DFT results

crystal, space group, theory, result
AuBiO2, P63/mmc, MACE-MPA-0 (machine-learned potential), volume of the unit cell (8 atoms) 149.8 Å³
BaSrICl3, "R3m, rhombohedral", revTPSS, cell volume (hexagonal axes) 642.0 Å³; number of formula units Z 3